Computed values

When FeNi(101) (P4/mmm)/SrMg2Bi2(0001) (P-3m1) is calculated with r²SCAN+rVV10 (remark: this method failed a lab check: work of separation), the work of interfacial separation is 1.84 J/m^2.
We ran r²SCAN+rVV10 on MgNb2O6(100) (Pbcn)/CdP2(100) (Pna21) and found that its work of interfacial separation is 1.10 J/m^2, its minimum interfacial distance is 2.47 Å and its interfacial dipole shift is -1.81 eV.
We ran r²SCAN+rVV10 on Co3O4(100) (Fd-3m)/PbS(100) (Fm-3m) and found that its work of interfacial separation is 1.28 J/m^2, its minimum interfacial distance is 2.23 Å and its interfacial dipole shift is 0.707 eV.